Calculations on Ge0.42Se0.39Sb0.19 glass with r2SCAN+rVV10 (remark: a learned potential made the glass) yield a mass density (ρ) of 5.061 g/cm^3, a modulus of elasticity in tension of 32.948 GPa, a mean coordination number of 3.067, a bond length averaged over all bonds of 2.544 Å and a formation energy per atom (E_form) of -0.058 eV per atom.
With r2SCAN+rVV10, we obtain for tetragonal CdGa2Al2SiSb6 in I-42d a calculated density of 5.05 g/cm^3, an energy relative to competing phases of 43 meV atom⁻¹ and a cohesive energy of 3.16 eV per atom.
With DFT-PBEsol, we obtain for tetragonal Ba2PrRuO6 in P4/mmm (P4/mmm-type order, 67% pairs of dissimilar atoms) a calculated density of 6.999 g/cm^3 and an average nearest-neighbor distance of 2.204 Å.
Calculations on Y0.4Al0.35Hf0.25O1.63 glass with r2SCAN+rVV10 (remark: a learned potential made the glass) yield a mass density (ρ) of 5.737 g/cm^3, a modulus of elasticity in tension of 133.801 GPa, an average number of nearest neighbors per cation of 5.719, a bond length averaged over all bonds of 2.111 Å and a formation energy per atom (E_form) of -3.620 eV per atom.
With r2SCAN+rVV10, we obtain for orthorhombic K2(NO3)(N3) in Pca21 a calculated density of 2.29 g/cm^3, an energy relative to competing phases of 75 meV atom⁻¹ and a cohesive energy of 4.00 eV per atom.
Calculations on Y2ZrGeSe6 in P21/m with r2SCAN+rVV10 yield a calculated density of 5.32 g/cm^3, an energy relative to competing phases of 57 meV atom⁻¹ and a cohesive energy of 5.05 eV per atom.
With DFT-PBEsol, we obtain for orthorhombic CuAgZnBr4 in P222 a calculated density of 4.888 g/cm^3, an average nearest-neighbor distance of 2.457 Å, a lattice constant a of 5.477 Å, a b-axis lattice constant of 5.660 Å, a cell parameter along the c axis of 6.098 Å and an avg. distance from Cu to its 4 NNs of 2.434 Å.
Calculations on tetragonal ordered Ta0.25Nb0.75C in I4/mmm with DFT-r2SCAN yield a calculated density of 9.397 g/cm^3, an average nearest-neighbor distance of 2.231 Å, a lattice constant a of 4.472 Å, a cell parameter along the c axis of 8.974 Å and an avg. distance from C to its 2 NNs of 2.233 Å.
With DFT-r2SCAN, we obtain for tetragonal BaSnMoO6 in P42/mmc a calculated density of 5.88 g/cm^3, an energy relative to competing phases of 237 meV atom⁻¹ and a cohesive energy of 5.33 eV per atom.
Calculations on monoclinic Mo4Ir5Ge in P21 with DFT-r2SCAN yield a calculated density of 15.76 g/cm^3, an energy relative to competing phases of 44 meV atom⁻¹, a cohesive energy of 6.50 eV per atom and an electronic density of states at the Fermi level N(EF) of 0.60 per eV per atom.
With r2SCAN+U, we obtain for tetragonal iron monoxide in P42/mmc a calculated density of 4.90 g/cm^3 and an energy relative to competing phases of 65 meV atom⁻¹. Experiment gives FeO (Fm-3m) a density of 5.75 g/cm³.
Calculations on cubic RuSeS in P213 with DFT-r2SCAN yield a calculated density of 7.21 g/cm^3, an energy relative to competing phases of 18 meV atom⁻¹ and a cohesive energy of 4.51 eV per atom.
Calculations on Bi2Ge3O9 in P63/m with r2SCAN+rVV10 yield a calculated density of 6.31 g/cm^3, an energy relative to competing phases of 36 meV atom⁻¹ and a cohesive energy of 4.76 eV per atom.
Calculations on Te0.45Sb0.28Ge0.21Si0.06 glass with r2SCAN+rVV10 (remark: a learned potential made the glass) yield a mass density (ρ) of 5.53 g/cm^3.
Calculations on Hf0.53Sc0.47O1.77 glass with r2SCAN+rVV10 (remark: a learned potential made the glass) yield a mass density (ρ) of 7.028 g/cm^3, a modulus of elasticity in tension of 148.950 GPa, an average number of nearest neighbors per cation of 6.157, a bond length averaged over all bonds of 2.106 Å and a formation energy per atom (E_form) of -3.767 eV per atom.
With DFT-r2SCAN, we obtain for Ti2V2C3 in R-3m a calculated density of 5.30 g/cm^3, an energy relative to competing phases of 16 meV atom⁻¹, a cohesive energy of 6.73 eV per atom and an electronic density of states at the Fermi level N(EF) of 0.27 per eV per atom.
Calculations on monoclinic Ba2MoF8 in C2/m with r2SCAN+U yield a calculated density of 4.31 g/cm^3.
With DFT-r2SCAN, we obtain for orthorhombic Zn5HgSiO8 in Immm a calculated density of 6.993 g/cm^3, an average nearest-neighbor distance of 1.986 Å, a lattice constant a of 5.958 Å, a b-axis lattice constant of 6.264 Å, a cell parameter along the c axis of 8.698 Å and an average distance from the Hg site to its 6 nearest neighbors of 2.303 Å.
Calculations on Hf0.7Te0.3O2 glass with r2SCAN+rVV10 (remark: a learned potential made the glass) yield a mass density (ρ) of 7.93 g/cm^3.
Calculations on Sr3Ru2O7 in Ccce with DFT-r2SCAN yield a calculated density of 6.09 g/cm^3, an energy relative to competing phases of -1 meV atom⁻¹, a cohesive energy of 5.39 eV per atom and an electronic density of states at the Fermi level N(EF) of 0.24 per eV per atom.
Calculations on tetragonal La2MgCu4Al3 in P-4m2 with DFT-r2SCAN yield a calculated density of 5.49 g/cm^3.
With DFT-r2SCAN, we obtain for monoclinic La4Ti26N39 in C2/m a calculated density of 4.57 g/cm^3, an energy relative to competing phases of 38 meV atom⁻¹, a cohesive energy of 6.35 eV per atom and an electronic density of states at the Fermi level N(EF) of 0.15 per eV per atom.
Calculations on rhombohedral CsY4BiTe4 in R3m with DFT-r2SCAN yield a calculated density of 5.95 g/cm^3, an energy relative to competing phases of 15 meV atom⁻¹, a cohesive energy of 4.36 eV per atom and an electronic density of states at the Fermi level N(EF) of 0.36 per eV per atom.
With r2SCAN+rVV10, we obtain for rhombohedral CaYSi2Te6 in R3 a calculated density of 4.86 g/cm^3, an energy relative to competing phases of 86 meV atom⁻¹, a cohesive energy of 3.90 eV per atom and an electronic density of states at the Fermi level N(EF) of 0.70 per eV per atom.
Calculations on trigonal Ca3Zn2S5 in P3m1 with DFT-r2SCAN yield a calculated density of 3.09 g/cm^3, an energy relative to competing phases of 117 meV atom⁻¹ and a cohesive energy of 4.14 eV per atom.
With r2SCAN+U, we obtain for NiMnAl2O6 in P-1 a calculated density of 4.88 g/cm^3.
Calculations on Li4CaAs2 in R-3m with DFT-PBEsol yield a calculated density of 2.941 g/cm^3, an average nearest-neighbor distance of 2.621 Å, a lattice constant a of 4.319 Å, a cell parameter along the c axis of 22.82 Å and an average distance from the As site to its 10 nearest neighbors of 2.784 Å.
Calculations on UNiP2 in P4/nmm with DFT-PBEsol yield a calculated density of 9.733 g/cm^3, an average nearest-neighbor distance of 2.502 Å, a lattice constant a of 3.694 Å, a cell parameter along the c axis of 8.967 Å and an average distance from the Ni site to its 4 nearest neighbors of 2.301 Å.
Calculations on orthorhombic La2Fe4AlSi3 in Amm2 (nonmagnetic calculation) with DFT-r2SCAN yield a calculated density of 6.10 g/cm^3, a cohesive energy of 4.69 eV per atom and an electronic density of states at the Fermi level N(EF) of 0.638 per eV per atom.
Calculations on glassy Fe0.72B0.23Cu0.05 with DFT-r2SCAN (remark: a learned potential made the glass) yield a mass density (ρ) of 7.35 g/cm^3.
With r2SCAN+rVV10, we obtain for tetragonal YSc2Au3Sb4 in I-42d a calculated density of 9.18 g/cm^3, an energy relative to competing phases of 38 meV atom⁻¹ and a cohesive energy of 4.30 eV per atom.
Calculations on trigonal ScZr2N3 in P-3m1 with DFT-r2SCAN yield a calculated density of 6.30 g/cm^3, an energy relative to competing phases of 12 meV atom⁻¹, a cohesive energy of 7.00 eV per atom and an electronic density of states at the Fermi level N(EF) of 0.26 per eV per atom.